lanthanum yttrium molybdenum oxide (LaYMo2O8) (I-4, No. 82) was studied in r2SCAN+U, where its formation energy from the elements equals -2.9 eV atom⁻¹.
PtAgBr2F4 (C2/m, No. 12) was studied in r2SCAN meta-GGA, where its ρλ product along the least favorable axis equals 287 ×10⁻¹⁶ Ω m².
LaTaN2O (P4mm) was studied in HSE06 hybrid DFT, where its me* equals 0.22 m_0.
A Te self-interstitial in Zn3Te2Se (Cc, No. 9) (in the growth that favours it most) was studied in r2SCAN+rVV10 with HSE06 band edges (remark: further charges may be stable), where its defect formation energy ΔHD,q (q = +2, EF = EV) equals 2.19 eV, its defect formation energy ΔHD,q (q = 0, EF = EV) equals 2.86 eV and its defect formation energy ΔHD,q (q = -1, EF = EV) equals 5.05 eV.
intermetallic Fe3Co4Pd (Pm, No. 6) (+1.5% biaxial strain in the (001) plane, other dimensions held) was studied in DFT (PBEsol), where its DOS within ~0.2 eV of EF equals 0.888 states/eV per atom, its degree of spin polarisation around EF equals -67.33 %, its highest spin magnetic moment among all atomic sites equals 2.698 Bohr magnetons and its average in-plane stress (tensile positive) equals 6.180 GPa.
intermetallic Pd2CuAg6 (C2/m, No. 12) was studied in r2SCAN meta-GGA, where its ε1 at 633 nm equals -9.7 and its Im(ε) at 633 nm equals 11.
Cs2LiCmCl6 (Fm-3m, No. 225) was studied in r2SCAN+rVV10, where its highest zero-field quadrupole resonance frequency of the Cl nuclei equals 3.65 MHz.
Within HSE06 hybrid DFT, Bi2O2S (P-3m1, No. 164) (-2% biaxial strain in the (0001) plane) is found to have a lowest zone-center optical phonon frequency (negative if imaginary) of 64.46 1/cm.
calcium bismuth phosphide (Ca8Bi5P) (I-4, No. 82) was studied in r2SCAN+rVV10, where its rigidity modulus equals 17.2 GPa, its modulus of elasticity in tension equals 45.0 GPa, its Poisson ratio equals 0.31, its ρ equals 5.50 g cm⁻³, its hydrostatic bulk modulus equals 39.8 GPa and its universal anisotropy factor AU equals 1.0.
Within r2SCAN meta-GGA, a (331)-oriented surface of magnesium carbide (Mg2C) (Fm-3m, No. 225) (Mg termination above C) is found to have a Δz of surface Mg (positive away from the slab center) of -0.03 angstrom.
Within DFT-LDA, CBrN (I4mm, No. 107) (remark: doubtful: the pseudopotential, basis or grid may have caused an error) is found to have a calculated band gap Eg of 4.9 eV.
Within r2SCAN shifted to the HSE06 gap + spin-orbit coupling, SrMg2BiSb (P3m1) is found to have a calculated absorption onset relative to the band gap of 0.43 eV, an E_onset (direct absorption, α = 10/μm) of 2.08 eV, a direct optical absorption coefficient α at λ = 589 nm of 11 per μm and a theoretical maximum power conversion efficiency of a 0.5 μm thick solar cell from direct absorption of 19.2 %.
Within r2SCAN+U, scandium aluminum molybdenum oxide (Sc2AlMoO6) (R3, No. 146) (at 600 K) is found to have a frequency ω at which the normalized cumulative κL reaches 50% of 85 1/cm and a frequency ω at which the normalized cumulative κL reaches 90% of 220 1/cm.
SnTa3P6O24 (R3, No. 146) was studied in r2SCAN meta-GGA, where its calculated band gap Eg equals 0.2 eV.
sulvanite-type VCu3Te4 (elements: metals) was studied in r2SCAN+rVV10, where its lowest antisite pair formation energy equals 2.25 eV.
Within r2SCAN meta-GGA, the 119Sn Mössbauer spectrum of La4SnCBi (Cmcm) is found to have a Sn isomer shift relative to CaSnO3 or SnO2 of 1.84 mm/s, a Mössbauer quadrupole splitting of tin of 0.60 mm/s, a principal EFG component Vzz at the Sn site of -7.24 ×10²¹ V/m² and a Sn-site field-gradient asymmetry parameter of 0.16.
Within r2SCAN meta-GGA, InB3O6 (Ibam) is found to have a me* of 0.60 m_0.
Within r2SCAN meta-GGA, intermetallic Ca2MgZn4Al3 (P-4m2, No. 115) is found to have a rigidity modulus of 25.9 GPa, a modulus of elasticity in tension of 67.7 GPa, a Poisson ratio of 0.30, a ρ of 3.70 g cm⁻³, a hydrostatic bulk modulus of 57.6 GPa and a universal anisotropy factor AU of 0.39.
V4N2PAs (P-6m2, No. 187) was studied in MACE-MPA-0 (machine-learned potential) (remark: without LO-TO splitting), where its maximum zone-center phonon frequency (no LO-TO splitting) equals 336 1/cm.
Within r2SCAN+rVV10, rubidium thallium uranium sulfide (Rb3Tl2US6) (C2/m, No. 12) is found to have a plasma frequency ωp of 0.84 eV, a Fermi-surface rms average of vF of 1.91 ×10⁵ m/s, a ρλ of 151 ×10⁻¹⁶ Ω m², an ωp,min of 0.10 eV, a largest principal plasma frequency of 1.14 eV and a ρλ product along the best axis of 86.1 ×10⁻¹⁶ Ω m².
Within r2SCAN meta-GGA, Zr2GeC MAX phase (P6_3/mmc, No. 194) is found to have a ρλ product along the least favorable axis of 15.4 ×10⁻¹⁶ Ω m².
strontium lanthanum chromium oxide (SrLa4Cr5O15) (C2/m, No. 12) was studied in r2SCAN+U, where its atomic volume equals 12 Å^3/atom.
CH on TiNBr was studied in r2SCAN+rVV10 with HSE06 band edges (remark: unreliable, as it has next to no gap), where its electron barrier from the bottom layer into the top layer equals 3.69 eV.
Within HSE06+D3(BJ), C14H12O8S4 (P-1, No. 2) is found to have a calculated lowest direct bandgap of 1.607 eV and a hole effective mass mh* harmonically averaged over directions of 2.123 m_0.
fluorite-type NiSi2 was studied in r2SCAN meta-GGA, where its SC transition temperature (mu star = 0.10) equals 0.00 K and its SC transition temperature (mu star = 0.16) equals 0.00 K.
Within r2SCAN meta-GGA, platinum titanium oxide (PtTiO4) (P2_1/m, No. 11) is found to have a calculated band gap Eg of 1.3 eV.
strontium silver plutonium chloride (SrAgPuCl6) (P-31c, No. 163) was studied in r2SCAN+U, where its VBM-referenced center of mass of the occupied Cl 3p partial DOS equals -2.81 eV.
Within r2SCAN meta-GGA, SiSe2 (I-42d, No. 122) is found to have a Kurtz–Perry effective second-harmonic generation coefficient dKP of 19.9 pm/V, a maximum SHG coefficient d for parallel pump and harmonic polarizations of 27.2 pm/V and a Miller coefficient of 0.162 pm/V.
An interstitial H atom in cadmium beryllium selenide (Cd4BeSe5) (I-4, No. 82) was studied in r2SCAN+rVV10 with HSE06 band edges, where its charge-state transition level (+/-) referenced to the VBM equals 1.55 eV and its charge-state transition level (+/-) under the CBM equals 0.42 eV.
Within r2SCAN meta-GGA, Ba2CuSn3 (Fmmm) is found to have a stiffness coefficient c11 of 97.0 GPa, a stiffness coefficient c12 of 16.5 GPa, a stiffness coefficient c13 of 32.0 GPa, a stiffness coefficient c22 of 63.1 GPa, a stiffness coefficient c23 of 14.9 GPa and a stiffness coefficient c33 of 101 GPa.
Within r2SCAN with HSE06 band edges, a Si substitutional on N in BN (F-43m, No. 216) (in the growth that favours it most) (remark: further charges may be stable) is found to have a defect formation energy ΔHD,q (q = 0, EF = EV) of 9.68 eV and a defect formation energy ΔHD,q (q = -1, EF = EV) of 12.76 eV.
Within r2SCAN meta-GGA, Ni substituting for Fe in Mo2FeB2 (P4/mbm) (1 in 6) is found to have a DOS within ~0.4 eV of EF of 0.447 states/eV per atom, a degree of spin polarisation around EF of 7.22 %, a total spin moment ms of the cell of 12.96 Bohr magnetons and a highest spin magnetic moment among all atomic sites of 2.478 Bohr magnetons.